formula	space group	functional	total magnetic moment per atom [μB/atom]
CsMnFe2Se4	P2, monoclinic	r²SCAN	0.00
RbKLi2O2	P4/nmm, tetragonal	r²SCAN	0.00
zinc blende gallium nitride	F-43m, cubic	r²SCAN	0.00
RbMnBe3As3	P4mm, tetragonal	r2SCAN+rVV10	0.00